When Ge4 Mn1 Se5 [I4, tetragonal] is calculated with HSE06 (remark: not the ground state), the magnetic moment is 5.0 μB per formula unit.
We ran r²SCAN on Ge5 Te6 [P-31c, trigonal] and found that its net moment is 0.00 μB/formula unit.